{"formula": "gadolinium phosphide", "sg": "Fm-3m, cubic", "xc": "r2SCAN", "bulk modulus [GPa]": 85}